First-principles data

r2SCAN gives CuGeSiP3 in Cm an average linear CTE at 1000 K of 7.5 10⁻⁶/K and an average linear CTE at 1300 K of 7.6 10⁻⁶/K.